First-principles data

When trivanadium tetrasulfide in C2/m is calculated with r2SCAN, the unit cell volume (Z = 2) is 232.5 Å³ and the volume per atom is 16.61 Å³.
When Sc4Si7 in P-6m2 is calculated with r2SCAN, the volume of the unit cell is 185.6 Å³ and the number of atoms in the cell is 11.
We ran PET-OMat-S (machine-learned potential) on AgCuIn2Te4 in I-42m and found that its unit-cell volume is 528.4 Å³ and its number of atoms in the cell is 16.
When BaRhBN in P4/nmm is calculated with r2SCAN, the volume of the unit cell (Z = 2) is 127.3 Å³.
When KNa(IO3)2 in Pc is calculated with r2SCAN, the unit cell volume (20 atoms) is 340.6 Å³ and the volume per atom is 17.03 Å³.
When diindium triselenide in P-3m1 is calculated with r2SCAN+rVV10, the cell volume V (Z = 1) is 129.3 Å³.
When low-cristobalite gallium orthophosphate is calculated with PET-MAD-S 1.6 (machine-learned potential), the unit cell volume (24 atoms) is 330.7 Å³.
When Hf2Pd in I4/mmm is calculated with PBE, the cell volume V (Z = 2) is 117.1 Å³.